DFT results

| compound | symmetry | method | hull distance [meV/atom] | E_coh [eV atom⁻¹] | electronic density of states at the Fermi level N(E_F) [per eV per atom] | unrenormalized Sommerfeld coefficient γ_0 [mJ/(mol K²)] | mass per unit volume [g cm⁻³] |
|---|---|---|---|---|---|---|---|
| Cu14ZnAs | Amm2 | r2SCAN meta-GGA | 50 | 3.66 | 0.28 | 10.6 | 8.98 |